Computed values

Within DFT-r2SCAN, rutile lead dioxide is found to have a ΔE_f of -1.0 eV per atom. When it is measured, the formation enthalpy is -277.4 kJ/mol (plattnerite, 298.15 K).

Within r2SCAN+rVV10, KAg₂VS₄ in I4̄2m is found to have a ΔE_f of -0.8 eV per atom.

Within DFT-PBEsol, Li₄Zn₃Ge in P4̄m2 is found to have a ΔE_f of -0.3 eV per atom.

Within DFT-PBE, EuAuCd in Pnma is found to have a ΔE_f of -0.7 eV per atom.

lanthanum nitride in Cmcm was studied in DFT-r2SCAN, where its ΔE_f equals -1.4 eV per atom. Experimentally, LaN (Fm-3m) has a formation enthalpy of -299.4 kJ/mol (298 K).

ordered Hf₀.₅Zr₀.₅N in P6̄m2 was studied in PET-MAD-S 1.6 (machine-learned potential), where its ΔE_f equals -2.0 eV per atom.

Within DFT-r2SCAN, B2 LaMg in Pm-3m is found to have a ΔE_f of -0.1 eV per atom. Experiment gives it a formation enthalpy of -5.7 kcal/mol (298 K).

Be₂(BO₃)(HF₂) in C2 was studied in DFT-HSE06, where its ΔE_f equals -2.6 eV per atom.